When Sr2CoO3Br (space group P21/m) is calculated with the RPA on the spins' coupling (on r2SCAN+U's orbitals), the RPA energy difference ΔE = E(AFM) − E(FM) is -210 meV per magnetic atom.